{"compound": "Ti4CoNi7", "space_group": "P2/m, #10", "method": "r2SCAN", "remark": "doubtful: the cell and its end members may not have kept one structure", "TiCo2–TiNi2 mixing energy (Fd-3m endmembers as reference) [meV per atom]": -3.166}